Simulation summary

* rhombohedral Ba₂Ag₂Zn₁₅ intermetallic [R-3m, No. 166]: r2SCAN bulk modulus B0 64 GPa
* tetragonal Ta₅Mo₄Co intermetallic [P4/mmm, No. 123]: r2SCAN net magnetization 0.088 T, degree of spin polarisation at the Fermi energy 20 %
* antiperovskite Co₃SnC, 119Sn Mössbauer spectroscopy: r2SCAN δIS (Sn, rel. to CaSnO₃ or SnO₂) 1.31 mm/s, QS(Sn) 0.00 mm/s
* tetragonal Si₂C [P4₂/ncm, No. 138], temperature: 300: r2SCAN r2SCAN BTE lattice thermal conductivity along c at 300 K 142.66 W/(m K)
* monoclinic barium tungsten oxide (Ba₂W₃O₁₀) [C2/m, No. 12], (001) slab, WO₂-terminated, with 2 O beneath, from the bulk band edges: r2SCAN+U surface ionization energy 6.06 eV
* monoclinic potassium zinc gallium bromide (KZnGaBr₄) [P2₁/m, No. 11]: HSE06 calculated min. direct gap 4.53 eV, calculated band gap with SOC 4.31 eV
* Ca5SnSe6 [C2/m]: r2SCAN+rVV10 E_above_hull 26 meV per atom, cohesion energy 4.56 eV/atom, crystal density 4.20 g cm⁻³, E_form (SOC) -1.997 eV/atom
* cubic HfTe₃O₈ [Ia-3, No. 206]: r2SCAN formation enthalpy -1.80 eV/atom
* tetragonal copper tin tungsten sulfide (Cu₆SnWS₈) [P-4m2, No. 115]: HSE06 calculated band gap with SOC 0.60 eV
* cubic NiPt₃Al₈ intermetallic [Pm-3m, No. 221]: r2SCAN (remark: without LO-TO splitting) highest phonon wavenumber at q = 0 (without LO–TO splitting) 342 cm-1
* trigonal calcium cerium platinum arsenide (CaCePt₂As₂) [P-3m1, No. 164]: r2SCAN R at λ = 450 nm 33 %, R at λ = 550 nm 43 %, R at λ = 633 nm 45 %, R at λ = 650 nm 46 %
* orthorhombic MgZn₇In₈Al₈O₃₂ [Fmm2, No. 42], (001) slab: r2SCAN E_surf 1.36 J/m^2
* tetragonal nickel rhodium phosphide (NiRhP) [P4/nmm, No. 129], (111) slab, P-terminated, with Rh beneath: r2SCAN work function φ 5.05 eV
* stannite Cu₂ZnSnS₄, p-type carriers: r2SCAN+SOC (remark: The undoped crystal's own electrons and holes change the coefficient by 10 μV/K or more up to 10¹⁹ per cm³ at 600 K and up to 10²⁰ at 900 K, and the second set's often at heavier doping and lower temperature too. Those values, of which some even have their sign reversed, hang on the gap, and on giving electrons and holes the same relaxation time. r2SCAN usually makes a gap too narrow. HSE06 gives these bands a gap of 1.16 eV) (S²σ/τ)_max at T = 300 K 14 ×10¹⁰ W/(m K² s), (S²σ/τ)_max at T = 600 K 44 ×10¹⁰ W/(m K² s), (S²σ/τ)_max at T = 900 K 72 ×10¹⁰ W/(m K² s)
* α-PbO2-type GeO₂, Cl(O) center: HSE06 (+/0) level relative to the valence band maximum 3.96 eV, (+/0) level's depth below the conduction band minimum 0.02 eV
* hexagonal zinc telluride (ZnTe) [P6₃mc, No. 186], Te(Zn) center, Wyckoff 2b, x = 1/3, y = 2/3, z = 0.75, at the chemical potential limit most favourable to the defect: r2SCAN+rVV10 with HSE06 band edges (remark: further charges may be stable) defect formation energy at the valence band maximum (q = +2) 1.14 eV, defect formation energy at the valence band maximum (q = +1) 1.31 eV, defect formation energy at the valence band maximum (q = 0) 1.79 eV, defect formation energy at the valence band maximum (q = -1) 3.29 eV, defect formation energy at the valence band maximum (q = -2) 4.64 eV
* tetragonal strontium bismuth antimonide (Sr₈BiSb₅) [I-4, No. 82]: r2SCAN+rVV10 Sr-4d N(EF) per eV per Sr atom 0.33, Bi-6s N(EF) per eV per Bi atom 0.006, Bi-6p N(EF) per eV per Bi atom 1.91, Sb-5s N(EF) per eV per Sb atom 0.008, Sb-5p N(EF) per eV per Sb atom 1.29
* trigonal lithium silver platinum fluoride (LiAgPtF₆) [P-31c, No. 163]: HSE06 calculated min. direct gap 3.60 eV, calculated band gap with SOC 3.57 eV, calculated lowest direct energy gap with spin–orbit effects 3.60 eV
* YAlSe3 [Pm]: r2SCAN and r2SCAN+rVV10 (remark: signs depend on the cell's orientation) ionic contribution to the clamped EO tensor element r11 -2.98 pm/V, ionic contribution to the clamped EO tensor element r31 2.50 pm/V, ionic contribution to the clamped EO tensor element r21 -2.42 pm/V, ionic contribution to the clamped EO tensor element r13 0.96 pm/V, ionic contribution to the clamped EO tensor element r51 0.78 pm/V, ionic contribution to the clamped EO tensor element r33 -0.34 pm/V
* orthorhombic ordered Si₀.₅Ge₀.₅Cl₂ [Pmn2₁, No. 31], biaxially strained by +2% in the (100) plane: HSE06+D3 d_max from Ge to its first coordination shell 2.407 Å, strain along the (100) plane normal -0.230 %
* LiInSi₂O₆ pyroxene: r2SCAN maximum phonon wavenumber 1156 cm-1, maximum ωLO(Γ) 1156 cm-1, mean vibrational frequency 477 cm-1, Debye temperature from the mean lattice vibrational frequency 916 K, max. phononic bandgap width 47 cm-1, vibrational energy at 0 K 88.8 meV per atom
* tetragonal CoNi₆Ga intermetallic [P4/mmm, No. 123], double counting: fixed, bands: pbesol, kelvin: 600: PBEsol+DMFT at 600 K with a fixed double counting, paramagnetic DMFT bandgap Eg in the PM phase 0.0 eV, DMFT mass renormalization 2.36, DMFT electronic specific heat coefficient per formula unit 114.5 mJ/(mol K²), largest long-lived local moment along one axis in paramagnetic DMFT 1.31 Bohr magnetons, largest instantaneous local magnetic moment along one axis from DMFT 1.77 Bohr magnetons
* cubic Ti₂Ni intermetallic [Fd-3m, No. 227], temperature: 300: Boltzmann equation in PET-OMat, on a structure that the potential relaxed and DFT didn't average fractional linewidth Γ/ω at T = 300 K from the phonon BTE with an ML potential 3.00 %, wave-like tunneling fraction of κL at 300 K from the Boltzmann transport equation with a machine learning potential 24.00 %, Γ_4ph/Γ_total of heat-carrying modes (300 K, BTE, ML potential) 13.0 %, phonon mean free path at 50% cumulative lattice thermal conductivity at 300 K (BTE, machine-learning potential) 10.2 nm
* monoclinic thallium mercury telluride (Tl₂Hg₃Te₄) [C2/c, No. 15]: revTPSS lattice parameter along the a axis 12.696 Å, unit-cell parameter b 7.432 Å, c 13.680 Å, lattice parameter β 117.49 °
* hexagonal Ti₂SbP [P6₃/mmc, No. 194]: PBEsol+DMFT at 600 K with a fixed double counting, paramagnetic DMFT bandgap Eg in the PM phase 0.0 eV, DMFT mass renormalization 1.20, DMFT electronic specific heat coefficient per formula unit 3.8 mJ/(mol K²), largest instantaneous local magnetic moment along one axis from DMFT 1.63 Bohr magnetons, largest long-lived local moment along one axis in paramagnetic DMFT 0.10 Bohr magnetons
* Sr2CaReO6 [P21/c], (10-1) surface, ending in O over O and O: r2SCAN work function φ 3.83 eV
* tetragonal LiAg₂PS₄ [I-42m, No. 121], F(S) center, under the most favorable growth conditions for the defect: r2SCAN with HSE06 band edges midgap formation energy 1.82 eV
* monoclinic Rb₂GeS₃ [C2/m, No. 12], Va(Rb) center, 4i site at (0.08, 0, 0.36): r2SCAN+rVV10 with HSE06 band edges (remark: further charges may be stable) number of unpaired spins in charge state 0 1, number of unpaired spins in charge state -1 0.00
* hexagonal ErPdSn intermetallic [P-62m, No. 189]: r2SCAN (remark: 4f moments left out) magnetic moment 0.00 μB per atom
* orthorhombic rubidium niobium indium phosphide (Rb₄NbInP₄) [I222, No. 23], temperature: 900, bands: hse06, carriers: holes, doping: 19: phonons at Γ and the response to a field (r2SCAN) static dielectric constant εs (AMSET input) 9.3, effective polar optical phonon energy 19 meV
* orthorhombic NiCu₅Au₆ intermetallic [Immm, No. 71]: r2SCAN worst-axis ρ0λ 10.2 ×10⁻¹⁶ Ω m²
* monoclinic Rh₂CuZn₆ intermetallic [C2/m, No. 12]: r2SCAN mean net atomic charge of Rh from Bader analysis -0.64 e, mean net atomic charge of Cu from Bader analysis 0.01 e, mean net atomic charge of Zn from Bader analysis 0.21 e